Calculated properties

We ran r2SCAN on Ca3Au2In9 (space group Immm) and found that its unscreened plasma energy of free electrons is 4.10 eV, its least unscreened plasma energy over polarisations is 3.71 eV, its lowest plasmon is 11.59 eV, its plasmonic quality −ε1/ε2 at 633 nm is 0.32, its sunlight absorbed by an opaque piece is 33 % and its daylight through a 10 nm film is 16 %.
We ran LDA on NaO2Cl (space group C2/c) (-0.5% [001] uniaxial strain) and found that its volume is 13.6 Å³ per atom.